First-principles data

[HSE06 with r2SCAN's spin-orbit shift] 2D heterostructure HfS2/MoxW1−xS2 (x = 0.75): calculated lower sheet's gap = 2.06 eV, calculated upper sheet's gap = 2.01 eV
[HSE06 with r2SCAN's spin-orbit shift] 2D heterostructure MoSi2N4/HgI2: calculated lower sheet's gap = 2.56 eV, calculated upper sheet's gap = 2.40 eV
[HSE06 with r2SCAN's spin-orbit shift] 2D heterostructure WTe2/MoSi2N4: calculated lower sheet's gap = 2.396 eV, calculated upper sheet's gap = 1.139 eV
[HSE06 with r2SCAN's spin-orbit shift] 2D heterostructure Bi2Te2Se/phosphorene: calculated lower sheet's gap = 1.55 eV
[HSE06 with r2SCAN's spin-orbit shift] 2D heterostructure SnSe2/HfNI: calculated lower sheet's gap = 1.37 eV, calculated upper sheet's gap = 1.45 eV